tetragonal LaCu8Al4 in I4/mmm by DFT-r2SCAN → average La Bader charge 1.43 e, average Cu Bader charge -0.68 e, average Al Bader charge 1.00 e
Y2NiPt2 in Immm by DFT-r2SCAN → average Y Bader charge 1.72 e, average Ni Bader charge -0.32 e, average Pt Bader charge -1.56 e
cubic Ti3PtN in Pm-3m by DFT-r2SCAN → average Ti Bader charge 1.53 e, average Pt Bader charge -2.62 e, average N Bader charge -1.98 e
tetragonal SrCa2BiN in P4/mmm by r²SCAN+rVV10 → average Sr Bader charge 1.34 e, average Ca Bader charge 1.39 e, average Bi Bader charge -2.05 e, average N Bader charge -2.06 e
orthorhombic La5In2Sn2 in Cmce by DFT-r2SCAN → average La Bader charge 1.28 e, average In Bader charge -1.58 e, average Sn Bader charge -1.62 e
cubic Bi2ZnS4 in Fd-3m by r²SCAN+rVV10 → average Bi Bader charge 1.39 e, average Zn Bader charge 1.01 e, average S Bader charge -0.94 e
trigonal KTlRhF6 in P312 by DFT-r2SCAN → average K Bader charge 0.92 e, average Tl Bader charge 1.08 e, average Rh Bader charge 1.87 e, average F Bader charge -0.65 e
Sc2RuZn in Fm-3m by DFT-r2SCAN → average Sc Bader charge 1.48 e, average Ru Bader charge -2.03 e, average Zn Bader charge -0.94 e
tetragonal Ni2CuAl3 in P4/mmm by DFT-r2SCAN → average Ni Bader charge -1.96 e, average Cu Bader charge -1.41 e, average Al Bader charge 1.77 e
orthorhombic ScHf2N2 in Immm by DFT-r2SCAN → average Sc Bader charge 1.53 e, average Hf Bader charge 1.27 e, average N Bader charge -2.03 e
triclinic NiGa(BO3)2 in P-1 by r²SCAN+U → average Ni Bader charge 1.55 e, average Ga Bader charge 2.07 e, average B Bader charge 2.42 e, average O Bader charge -1.41 e
Rb3Li2PdF9 in P-3m1 by DFT-r2SCAN → average Rb Bader charge 0.91 e, average Li Bader charge 0.91 e, average Pd Bader charge 1.86 e, average F Bader charge -0.71 e
CaCu3MnRu3O12 in R-3 by r²SCAN+U → average Ca Bader charge 1.62 e, average Cu Bader charge 1.21 e, average Mn Bader charge 1.82 e, average Ru Bader charge 1.94 e, average O Bader charge -1.07 e
tetragonal Zr4NbNi4P4 in I4/m by DFT-r2SCAN → average Zr Bader charge 1.48 e, average Nb Bader charge 0.26 e, average Ni Bader charge -0.14 e, average P Bader charge -1.40 e
monoclinic Fr2NaAsO4 in P21/m by DFT-r2SCAN → average Fr Bader charge 0.87 e, average Na Bader charge 0.89 e, average As Bader charge 2.73 e, average O Bader charge -1.34 e
trigonal Mn11Ta4O21 in P-3c1 by r²SCAN+U → average Mn Bader charge 1.53 e, average Ta Bader charge 2.97 e, average O Bader charge -1.37 e